DFT results

[DFT (r2SCAN)] a-La0.6Zn0.4O1.3/GaN gate stack (remark: a learned potential made the glass): dielectric layer mass density = 5.912 g/cm3, insulator ε∞ = 4.109
[DFT (r2SCAN)] amorphous Ga0.6Zr0.4O1.7 on Si (remark: a learned potential made the glass; this method failed its lab check): dielectric layer mass density = 5.076 g/cm3, insulator ε∞ = 3.842
[DFT (r2SCAN)] amorphous Y0.9La0.1O1.5 on Si (remark: a learned potential made the glass; this method failed its lab check): dielectric layer mass density = 5.035 g/cm3, insulator ε∞ = 3.780
[DFT (r2SCAN)] a-Zr0.9Ta0.1O2.05/4H-SiC gate stack (remark: a learned potential made the glass): dielectric layer mass density = 5.495 g/cm3, insulator ε∞ = 4.392
[DFT (r2SCAN)] a-PO2.14N0.24/4H-SiC gate stack (remark: a learned potential made the glass): dielectric layer mass density = 1.888 g/cm3, insulator ε∞ = 2.033
[DFT (r2SCAN)] a-Al0.7Sn0.3O1.2N0.3/GaN gate stack (remark: a learned potential made the glass): dielectric layer mass density = 4.08 g/cm3, insulator ε∞ = 3.54
[DFT (r2SCAN)] a-Ge0.9Mg0.1O1.9/Ga2AsP gate stack (remark: a learned potential made the glass; this method failed its lab check): dielectric layer mass density = 3.625 g/cm3, insulator ε∞ = 2.643
[DFT (r2SCAN)] a-BO0.91N0.39/InAs gate stack (remark: a learned potential made the glass; this method failed its lab check): dielectric layer mass density = 1.680 g/cm3, insulator ε∞ = 2.305